Calculated properties

Q: What does GGA-PBEsol give for AgIn [Pm-3m, No. 221]?
A: The unit cell volume is 39.79 Å³, the number of formula units Z is 1 and the volume per atom is 19.90 Å³.